DFT results

Sc<sub>3</sub>PdGa<sub>2</sub> [P4/mmm, no. 123]; PET-OMat-S (machine-learned potential); volume: 18.7 Å³ per atom
Sc<sub>2</sub>ZrN<sub>3</sub> [P-3m1, no. 164]; r2SCAN meta-GGA; electrons per atom (filled shells, Sc 3d): 1.5; band centre from the Fermi level (filled shells, Sc 3d): -3.96 eV; electrons per atom (filled shells, Zr 4d): 2.3; band centre from the Fermi level (filled shells, Zr 4d): -4.43 eV; electrons per atom (filled shells, N 2p): 4.2; band centre from the Fermi level (filled shells, N 2p): -4.36 eV
Pb3Ga10GeO20 [C2/m]; r2SCAN shifted to the HSE06 gap; onset of direct absorption at 1 per μm: 4.68 eV; calculated onset above band gap: 0.34 eV; onset of direct absorption at 10 per μm: 5.12 eV; direct absorption at 589 nm: 0.00 per μm; efficiency of an ideal solar cell 0.5 μm thick by direct absorption: 0.0 %
defect chalcopyrite mercury thiogallate, at a temperature of 600 K; r2SCAN meta-GGA; median free path (heat carriers): 35 nm; median speed (heat carriers): 1.9 km/s; median lifetime (heat carriers): 20 ps